Simulation summary

Within HSE06, trigonal BaMg₂Sb₂(0001) (P3̄m1) (outermost layer Mg, subsurface Sb, from the bulk band edges) is found to have a surface electron affinity of 2.9 eV. cubic CoPSe(0 0 1) (P2₁3) (8.3 Å slab) was studied in HSEsol, where its surface electron affinity equals 4.7 eV.